Computed values

Task: estimate the r2SCAN result for Fe2Np in Fd-3m, cubic (remark: doubtful: the run may have ended in a false, metastable or unconverged electronic or spin state).
Answer: total spin moment 6.22 μB/formula unit